First-principles data

YHf₂N₃ in P3̄m1 / r²SCAN / unit cell volume 74.55 Å³ / number of atoms in the cell 6
U₂Cr₂C₃ in C2/m / PBEsol / cell volume (Z = 2) 163.2 Å³
Si2P2Se in Imm2 / r2SCANh / unit cell volume 212.1 Å³ / number of formula units Z 2 / volume per atom 21.21 Å³
Ba3CaSe4 in Cmmm / mBEEF / unit cell volume 552.9 Å³ / number of atoms in the cell 16 / volume per atom 34.55 Å³
Al₃GaSe₆ in R3 / WC / volume of the conventional unit cell (hexagonal axes) 626.1 Å³ / number of formula units Z 3
Cd₂AuInTe₄ in I4̄2m / r2SCAN+rVV10 / unit cell volume 539.4 Å³ / number of atoms in the cell 16
NaLiZnO₂ in C2/m / MACE-MPA-0+D3(BJ) (machine-learned potential) (remark: doubtful: it relaxed to a cell whose proportions differ from the given one's by over 8%) / unit-cell volume 235.9 Å³ / number of atoms in the cell 20
Au₂NiSn in Fm3̄m / TPSS / cell volume (Z = 4) 269.6 Å³